Ge in C2/m was studied in DFT (r2SCAN), where its unit cell volume equals 380.6 Å³, its number of atoms in the cell equals 16 and its volume per atom equals 23.79 Å³. Within PET-MAD-S 1.6 (machine-learned potential), TaNb3N4 in Imm2 is found to have a cell volume of 174.4 Å³ and a number of formula units Z of 2. Within DFT (PBE), AuPdSn2 in P-3m1 is found to have a volume of the conventional unit cell (Z = 1) of 87.99 Å³. Within DFT (PBEsol), FeCoPtAu5 in Pmm2 is found to have a unit cell volume of 123.4 Å³ and a number of atoms in the cell of 8. In4AlP4Sb in Imm2 was studied in BLYP, where its unit cell volume equals 568.2 Å³ and its number of formula units Z equals 2. Within DFT (PBEsol), Pt4SiGe in P-6m2 is found to have a volume of the conventional unit cell of 89.72 Å³ and a number of formula units Z of 1. BeAu2I3Br in Cm was studied in DFT (r2SCAN) (remark: doubtful: this method may have relaxed the cell to another structure than the given one), where its unit-cell volume equals 477.8 Å³ and its number of atoms in the cell equals 14. GaTaW8Se3S15 in P-3m1 was studied in DFT (r2SCAN), where its cell volume (56 atoms) equals 1211 Å³. CaZnGe in F-43m was studied in DFT (r2SCAN), where its unit cell volume (Z = 4) equals 259.4 Å³. BaHf2O5 in Cmmm was studied in DFT (r2SCAN), where its unit-cell volume equals 225.4 Å³ and its number of formula units Z equals 2. Within DFT (r2SCAN), Sr2GeSiN4 in I-4 is found to have a conventional cell volume (16 atoms) of 219.4 Å³. Within DFT (r2SCAN), sodium lanthanum disulfide in R-3m is found to have a cell volume (hexagonal axes, Z = 3) of 306.7 Å³ and a volume per atom of 25.56 Å³. TiAlN2 in Pmmn was studied in DFT (PBEsol), where its cell volume equals 83.38 Å³ and its number of formula units Z equals 2. dialuminum trisulfide in C2/m was studied in PET-OMat-S (machine-learned potential), where its unit cell volume (Z = 4) equals 365.9 Å³. Within DFT (r2SCAN), Ca2MgNBi in P4/mmm is found to have a volume of the conventional unit cell of 106.5 Å³ and a number of atoms in the cell of 5. CsVCl6 in F-43m was studied in LDA+SOC, where its unit cell volume (Z = 4) equals 878.0 Å³ and its volume per atom equals 27.44 Å³.